Calculated properties

| compound | space group | theory | remark | result |
|---|---|---|---|---|
| MnMgEr4 | #216 | r²SCAN | 4f moments left out | total magnetic moment per formula unit 1.87 μB |
| CoRuNi4Cu6 | Cm | PBEsol | doubtful; another spin order may be lower | magnetic moment 2.20 μB per formula unit |
| CdLi2GeO4 | #31 | PBE | - | net magnetic moment 0.00 μB/formula unit |
| PaC (protactinium carbide) | #47 | r2SCAN+rVV10 | - | magnetic moment 0.00 μB/formula unit |
| NbIBr2Cl | Immm | r2SCAN+rVV10 | - | net magnetisation per formula unit 0.00 μ_B |
| Sn3V2S6Se4 | #156 | HSE06 | another spin order may be lower | total magnetic moment per formula unit 2.00 μB |
| NiMnCuGeO6 | #146 | HSE06 | not the ground state | magnetic moment per formula unit 5.99 μB |
| PdCoFe2B2 | #28 | PBEsol | another spin order may be lower | total spin moment 4.90 μB per formula unit |
| Pd3Hg | I4/mmm | r²SCAN | - | total spin moment 0.00 μB per formula unit |
| PdVAsO | #129 | r²SCAN | - | magnetic moment per formula unit 0.00 μB |
| Fe2VO4 | Imma | r2SCAN+U+rVV10 | - | magnetic moment 1.00 μB per formula unit |
| TiSi2 (titanium disilicide) | #225 | LDA | doubtful | total spin moment 0.00 μB/formula unit |
| CoBiS | #198 | r2SCAN+rVV10 | - | net magnetic moment 0.00 μB per formula unit |
| Ag2Ce2O2TeS | #74 | HSEsol | another spin order may be lower | magnetic moment 2.0 μB per formula unit |
| Sn2VTi3N2 | #156 | r²SCAN | - | magnetic moment per formula unit 0.00 μB |
| In6PtSr | #123 | r2SCAN+rVV10 | - | total magnetic moment per formula unit 0.00 μB |